Q: What does r²SCAN+rVV10 give for Ag2F(10-10)/Li3NbO4(100) (remark: this method failed a lab check: work of separation)?
A: The work of separation is 1.23 J m⁻².

Q: What does r²SCAN+rVV10 give for Sn(100) on Mo2N(001) (anti-anatase structure)?
A: The work of separation is 2.04 J m⁻², the interfacial work of adhesion (bounded above by 2γ of the metal) is 1.19 J m⁻², the contact angle is 0 degrees and the interface spacing is 2.46 angstrom.